First-principles data

LAK predicts that MnAu [Pm3̄m] (remark: not the ground state) has a unit-cell volume (2 atoms) of 35.25 Å³ and a volume per atom of 17.63 Å³. r2SCAN gives TmZn₅ [P6₃/mmc] a unit-cell volume (Z = 6) of 586.1 Å³ and a volume per atom of 16.28 Å³. r2SCAN predicts that ThFe₁₀Ge₂ [Immm] has a unit-cell volume (Z = 2) of 355.7 Å³. PET-MAD-S 1.6 (machine-learned potential) predicts that ZrTl₆ [Fm3̄m] has a unit-cell volume (28 atoms) of 775.7 Å³. r2SCAN predicts that KGd₂H₂Se₂ [P6₃/mmc] has a unit-cell volume of 307.3 Å³ and a number of atoms in the cell of 14. MACE-MPA-0 (machine-learned potential) predicts that rhombohedral LaOF [R3̄m] has a unit-cell volume (hexagonal axes) of 290.5 Å³ and a number of formula units Z of 6. PET-MAD-S 1.6+D3(BJ) (machine-learned potential) gives Ga₂Al₂TeSe₅ [P1] a unit-cell volume of 260.5 Å³, a number of formula units Z of 1 and a volume per atom of 26.05 Å³. r2SCAN+rVV10 predicts that Na₂CoIrS₄ [P2/m] has a unit-cell volume (Z = 1) of 134.2 Å³.